Simulation summary

formula, symmetry, theory, remark, result
Ti7Co16PbGe8, No. 225, r²SCAN, -, unit-cell volume (128 atoms) 1603 Å³; volume per atom 12.52 Å³
Mg2ZnO3, No. 71, PBE, -, unit-cell volume (12 atoms) 117.5 Å³
Cu2Au3Ge, No. 65, PET-MAD-S 1.6 (machine-learned potential), doubtful: it relaxed to a cell whose proportions differ from the given one's by over 8%, unit-cell volume (Z = 2) 185.9 Å³; volume per atom 15.50 Å³
Ta4AuSiC2, No. 187, r2SCAN+D3(BJ), -, unit-cell volume 112.8 Å³; number of atoms in the cell 8
In4SbAs3, P21/m, r2SCAN+rVV10, -, unit-cell volume 470.6 Å³; number of formula units Z 2; volume per atom 29.41 Å³
MoN2, No. 187, r²SCAN, -, unit-cell volume (3 atoms) 28.35 Å³; volume per atom 9.450 Å³
GaNb4Te8, No. 160, r2SCAN+rVV10, -, "unit-cell volume (hexagonal axes, Z = 3) 1053 Å³"
InS, No. 12, PBE+D3(BJ), -, unit-cell volume 182.9 Å³; number of atoms in the cell 8; volume per atom 22.87 Å³
Ca2InN, No. 63, r²SCAN, -, unit-cell volume 351.4 Å³; number of formula units Z 4
CePtSi, No. 109, PBEsol, -, unit-cell volume (Z = 4) 242.6 Å³; volume per atom 20.21 Å³
PtIrBr7, No. 14, r2SCAN+rVV10, -, unit-cell volume (36 atoms) 972.7 Å³
Mg6IrAg2, P-3m1, PET-OMAD-S (machine-learned potential), -, unit-cell volume 163.3 Å³; number of formula units Z 1
Ta2Ge, No. 139, LDA, -, unit-cell volume 98.27 Å³; number of atoms in the cell 6
LiSnP, No. 186, PET-OMAD-S (machine-learned potential), doubtful: it relaxed to a cell whose proportions differ from the given one's by over 8%, unit-cell volume (Z = 2) 113.6 Å³
Ba4Ge2O, No. 11, r2SCAN+rVV10, -, unit-cell volume (Z = 2) 473.5 Å³; volume per atom 33.82 Å³
KScS2, No. 166, PET-OMAD-S+D3(BJ) (machine-learned potential), -, unit-cell volume (hexagonal axes) 255.5 Å³; number of formula units Z 3; volume per atom 21.29 Å³
B3P2N, Cmc21, PBEsol, -, unit-cell volume (24 atoms) 226.5 Å³; volume per atom 9.437 Å³
WMo3S8, P-6m2, GFN1-xTB (tight binding), doubtful: it relaxed to a cell whose proportions differ from the given one's by over 8%, unit-cell volume 210.7 Å³; number of formula units Z 1; volume per atom 17.56 Å³
Mg3SbP, R3c, r²SCAN, -, unit-cell volume (hexagonal axes) 703.2 Å³; number of formula units Z 6
FeIr3, No. 221, PET-OMat-S (machine-learned potential), -, unit-cell volume 55.65 Å³; number of atoms in the cell 4; volume per atom 13.91 Å³
Hf2ZrRh, No. 123, LDA, -, unit-cell volume (Z = 1) 73.69 Å³
Magnéli phase V5O9, No. 2, SCAN, -, unit-cell volume 279.2 Å³; number of formula units Z 2
Bi2Se, No. 164, r2SCAN+rVV10, -, unit-cell volume (9 atoms) 285.6 Å³
Hf4Ir7Ge6, No. 229, r²SCAN, -, unit-cell volume 542.3 Å³; number of formula units Z 2